First-principles data

| compound | symmetry | system | theory | remark | result |
|---|---|---|---|---|---|
| calcium-ferrite-type CaGa2O4 | Pnma | - | r2SCAN | doubtful | directional harmonic mean hole mass ⟨1/m$_{h}$*⟩⁻¹ 2.946 m_e |
| Si/SiGe (Ge fraction 0.4375) heterojunction on a (001) Si substrate | - | - | HSE06 + SOC | - | conduction band offset E$_{c}$(Si$_{0.5625}$Ge$_{0.4375}$) − E$_{c}$(Si) 0.149 eV; valence band offset E$_{v}$(Si) − E$_{v}$(Si$_{0.5625}$Ge$_{0.4375}$) -0.456 eV; calculated energy gap of Si 1.123 eV; calculated energy gap of Si$_{0.5625}$Ge$_{0.4375}$ 0.816 eV |
| cesium uranium telluride Cs2UTe4 | I4/mmm, #139 | - | r2SCAN+rVV10 | - | Cs 5p electron count per atom (filled states) 6.0; centroid of the occupied Cs 5p PDOS (E$_{F}$ = 0) -8.50 eV; U 6d electron count per atom (filled states) 2.9; U 5f electron count per atom (filled states) 2.9; centroid of the occupied U 5f PDOS (E$_{F}$ = 0) -1.05 eV; Te 5s electron count per atom (filled states) 1.7 |
| monoclinic mercury zinc telluride (Hg$_{2}$ZnTe$_{3}$) | Cc | - | r2SCAN+rVV10 | - | bulk modulus B 46 GPa |
| Bi2Se2S | Pnma | N on S's site | r2SCAN+rVV10 with HSE06 band edges | - | no. of unpaired e⁻ (charge +3) 0.00; no. of unpaired e⁻ (charge +2) 1; no. of unpaired e⁻ (charge +1) 0.00; no. of unpaired e⁻ (charge -1) 0.00 |
| tetragonal BaAuIn$_{2}$Ga intermetallic | I4mm | - | r2SCAN | metallic, and in good metals electrons carry most of the heat | bulk/shear modulus ratio 1.87; longitudinal speed of sound 3.44 km s⁻¹; shear-wave speed c$_{s}$ 1.92 km s⁻¹; average speed of sound 2.14 km s⁻¹; θ$_{Debye}$ 216 K; κ$_{min}$ 0.46 W/m·K |
| tetragonal SnLi$_{2}$SiS$_{4}$ | I$\bar{4}$2m | - | r2SCAN | - | magnetic moment 0.0 Bohr magnetons per atom |
| BaIr4S8 | C2/m | - | HSE06 + SOC | - | undoped thermopower at 900 K with ∇T along the direction of best electrical conduction 46 μV/K; intrinsic S at T = 900 K along the principal axis with the second-largest σ 155 μV/K; undoped Seebeck coefficient along the third-best conducting direction at 900 K -490 μV/K |
| PdInTe4 | C2/m | - | r2SCAN+rVV10 | - | elastic shear modulus 20.7 GPa; modulus of elasticity 54.8 GPa; Poisson ratio 0.33; ρ$_{calc}$ 7.41 g/cm^3; modulus of hydrostatic compression 49.8 GPa; Ranganathan–Ostoja-Starzewski anisotropy index 1.6 |
| trigonal indium aluminum nitride (InAl$_{2}$N$_{3}$) | P$\bar{3}$m1 | +2% uniaxial strain along [1-100] | PET-OMat-S (machine-learned potential) | - | E$_{strain}$ 4.027 meV atom⁻¹; uniaxial stress σ (positive in tension) 6.440 GPa |
| Cu3Al3SeS5 | P31m | - | PET-OMat-S (machine-learned potential) | - | wavenumber of the lowest-lying optical phonon at the Brillouin zone centre (negative if imaginary) 58.14 1/cm |
| Y3O2(SeO3)2Cl | Pnma | - | r2SCAN | - | mean Bader charge on yttrium atoms 2.28 e; mean Bader charge on selenium atoms 2.08 e; mean Bader charge on chlorine atoms -0.79 e; mean Bader charge on oxygen atoms -1.27 e |
| monoclinic EuI$_{3}$O$_{9}$ | P2$_{1}$/c | - | r2SCAN | - | cell volume per atom 15 Å^3/atom |
| tetragonal cesium mercury tin selenide (Cs$_{2}$HgSnSe$_{4}$) | P4$_{2}$/mcm | - | r2SCAN+rVV10 | - | calculated E$_{g}$^dir 1.27 eV |
| orthorhombic PbMnO$_{4}$B | Pnma | - | r2SCAN+U | - | pressure coefficient of the band gap dE_g/dP 27.0 meV/GPa; calculated hydrostatic deformation potential of the gap (dE_g/dlnV) -1.33 eV; calculated V(∂E$_{g}$^dir/∂V) -2.84 eV; d ln M/d ln V 0.08; modulus of hydrostatic compression 49.5 GPa |
| La-Ru-Rh-Ir compound La6RuRhIr2 | R3, #146 | - | r2SCAN | - | DOS at the Fermi level (SOC included) 0.50 per eV per atom; cohesive energy with SOC 5.30 eV/atom |
| Bi2MnInO6 | P1 | - | r2SCAN+U | - | bulk modulus B 90 GPa |
| alpha-MnB$_{2}$O$_{4}$ | - | neutral vacancy on the O sublattice (V$_{O}$), O-rich | r2SCAN+U | - | defect formation enthalpy ΔH$_{f}$ 6.5 eV |
| monoclinic indium aluminum antimonide (InAl$_{2}$Sb$_{3}$) | Cc | O incorporated on the Sb sublattice (O$_{Sb}$), site 4a at 0.13 0.09 0.39 | HSE06 | - | E(+/-) - E$_{VBM}$ 0.60 eV; E$_{CBM}$ - E(+/-) 1.02 eV; E(-/2-) - E$_{VBM}$ 1.59 eV; E$_{CBM}$ - E(-/2-) 0.03 eV; E(2-/3-) - E$_{VBM}$ 1.59 eV; E$_{CBM}$ - E(2-/3-) 0.02 eV |
| tetragonal lanthanum nickel gold arsenide (La$_{2}$Ni$_{3}$AuAs$_{4}$) | P$\bar{4}$m2 | - | r2SCAN | - | imaginary part of the interband dielectric function at 3 eV 13; imaginary part of the interband dielectric function at 5 eV 8.8 |
| RbAg2TaS4 | Ama2 | - | r2SCAN+rVV10 | - | m$_{e}$* along a 1.1 m_e; m$_{e}$*[001] 1.6 m_e; electron effective mass m$_{e}$* along the b direction 4.2 m_e |
| CaWO4 | P2/c | - | r2SCAN | - | magnetic moment 0.0 Bohr magnetons per atom |
| trigonal strontium magnesium aluminum germanide (SrMgAl$_{2}$Ge$_{2}$) | P$\bar{3}$m1 | - | r2SCAN | - | D(E$_{F}$) 0.30 per eV per atom |
| hexagonal tantalum aluminum carbide (Ta$_{3}$AlC$_{2}$) | P6$_{3}$/mmc | - | PBEsol+DMFT at 600 K with a fixed double counting, paramagnetic | - | DMFT bandgap E$_{g}$ in the PM phase 0.0 eV; correlation-induced mass enhancement calculated with DMFT 1.06; electronic specific heat coefficient γ per formula unit from dynamical mean-field theory 1.1 mJ/(mol K²); maximum DMFT instantaneous local moment √⟨m_z²⟩ 1.67 Bohr magnetons; largest long-lived local moment along one axis in paramagnetic DMFT 0.07 Bohr magnetons |